DFT results

We ran r2SCAN+rVV10 on NbZrS3 (Cm) and found that its total spin moment is 0.00 μB/formula unit. When MgNaAs (P4/nmm) is calculated with r²SCAN, the total spin moment is 0.00 μB/formula unit. When LiKSe (P4/nmm) is calculated with r²SCAN, the total spin moment is 0.00 μB/formula unit. We ran MGGAC on La4Ni3O8 (I4/mmm) (remark: other calculations of this phase find no net moment) and found that its total spin moment is 2.03 μB/formula unit.